| Compound | Space group | Functional | Result |
|---|---|---|---|
| MnCa5Se6 | C2/m | HSE06 | cell volume V (24 atoms) 606.4 Å³ |
| SnHgAs2 | Cm | r2SCAN | cell volume V 231.3 Å³; number of formula units Z 2 |
| NiSeO4 | Cmcm | r2SCAN+U | cell volume V 280.6 Å³; number of atoms in the cell 24 |
| Cd3Ir4Si | I4/mmm | HSE06 | cell volume V 247.7 Å³; number of formula units Z 2 |
| MoGe2O6 | C2/c | PBEsol | cell volume V (Z = 4) 483.1 Å³; volume per atom 13.42 Å³ |
| Mo4AsP3 | Pm | PBEsol | cell volume V 116.7 Å³; number of formula units Z 1; volume per atom 14.59 Å³ |
| MnNiCuTmO6 | R3 | r2SCAN | cell volume V (hexagonal axes, Z = 3) 308.4 Å³; volume per atom 10.28 Å³ |
| GaPtTa | P63/mmc | r2SCAN | cell volume V (Z = 2) 94.32 Å³ |
| LuSeF | Pnma | r2SCAN | cell volume V (12 atoms) 242.9 Å³ |
| IrAlS3 | R3c | r2SCAN | cell volume V (hexagonal axes) 503.7 Å³; number of formula units Z 6; volume per atom 16.79 Å³ |
| MoHfNa2O6 | R3 | PET-OMat-S (machine-learned potential) | cell volume V (hexagonal axes) 367.3 Å³; number of formula units Z 3 |
| K2SiO3 | P21/c | HSE06+D3 | cell volume V (72 atoms) 1157 Å³ |
| L10 PtCo | P4/mmm | MEAM (force field) | cell volume V 27.01 Å³; number of formula units Z 1 |
| Xe | Fm-3m | r2SCAN+D4+SOC | cell volume V 247.7 Å³; number of atoms in the cell 4 |
| CoAgCu3 | R3m | PBEsol | cell volume V (hexagonal axes) 185.4 Å³; number of atoms in the cell 15 |
| CuBaO2 | Cmmm | HSE06 | cell volume V 120.5 Å³; number of atoms in the cell 8 |